Calculated properties

- tetragonal Zr$_{10}$VBi$_5$ (I422, tetragonal): r2SCAN states at Fermi level with spin-orbit coupling 0.59 per eV per atom
- monoclinic Cu$_2$Au$_4$Zn$_3$ (C2/m, monoclinic): r2SCAN elastic constant (C46) 1.1 GPa
- Ni2AuSn2 (P3m1), at 6 GPa: r2SCAN lowest optical phonon at the zone centre (negative if imaginary) 74.12 cm⁻¹
- amorphous zirconium lanthanum oxynitride (Zr$_{0.92}$La$_{0.08}$O$_{1.627}$N$_{0.222}$): r2SCAN+rVV10 (remark: a learned potential made the glass) Cahill-Pohl minimum thermal conductivity at 300 K 1.1 W/(m K), Cahill-Pohl minimum thermal conductivity at high temperature 1.2 W/(m K), longitudinal speed of sound 5.97 km/s, transverse speed of sound 3.07 km/s
- hexagonal ZnO (zinc monoxide) (P6$_3$mc, hexagonal), oxygen-site chlorine, site 2b at 1/3 2/3 0.29: HSE06 transition level above valence band (+1/0) 2.41 eV, transition level below conduction band (+1/0) 0.03 eV
- hexagonal Mg$_3$Pd (P6$_3$cm, hexagonal): r2SCAN absorption of a small sphere in water (400 to 700 nm) 24 μm²/μm³, absorption of a small sphere in water (700 to 1350 nm) 2.9 μm²/μm³
- orthorhombic Pd$_2$Pt$_4$Ge$_3$ (Amm2, orthorhombic), -1% uniaxial strain along [010]: r2SCAN longest distance from Ge to its first shell of neighbours 2.826 Å, mean transverse strain 0.427 %
- monoclinic VPtGe (P2$_1$/m, monoclinic): r2SCAN states at the Fermi level 0.38 per eV per atom
- rhombohedral TaV$_3$Ru$_4$ (R$\bar{3}$m, rhombohedral): r2SCAN electrons per atom (filled shells, Ta 5d) 3.8, band centre from the Fermi level (filled shells, Ta 5d) -3.82 eV, electrons per atom (filled shells, V 3d) 3.8, band centre from the Fermi level (filled shells, V 3d) -2.51 eV, electrons per atom (filled shells, Ru 4d) 7.3, band centre from the Fermi level (filled shells, Ru 4d) -3.50 eV
- trigonal TiPtS$_2$Se$_2$ (P3m1, trigonal): PBEsol+DMFT largest lasting moment of a d shell in the paramagnet 0.055 μB, largest instantaneous moment of a d shell 1.452 μB
- orthorhombic AlCrS$_3$ (Cmc2$_1$, orthorhombic), at 600 K: r2SCAN+rVV10 median speed (heat carriers along the worst direction) 1.9 km/s, median lifetime (heat carriers along the worst direction) 42 ps
- rhombohedral Ba$_3$GdScS$_6$ (R$\bar{3}$c, rhombohedral): r2SCAN+rVV10 energy above hull 0.0 meV/atom, cohesive energy 5.52 eV/atom, density 4.59 g/cm³
- cubic Mg$_7$Sn (Fm$\bar{3}$m, cubic), +1% biaxial strain in the (001) plane: r2SCAN volume 22.7 Å³/atom
- trigonal K$_3$Mg$_2$MnF$_9$ (P$\bar{3}$m1, trigonal): r2SCAN+U quadrupole coupling size (Mn) 3.28 MHz, highest NQR line (Mn) 0.985 MHz
- orthorhombic ordered GaP$_{0.75}$As$_{0.25}$ (Amm2, orthorhombic): optB86b-vdW computed smallest direct gap 1.180 eV
- Bi2O3 (P-421c), at 300 K: r2SCAN median free path (heat carriers) 9.1 nm, median speed (heat carriers) 1.6 km/s, median lifetime (heat carriers) 7.1 ps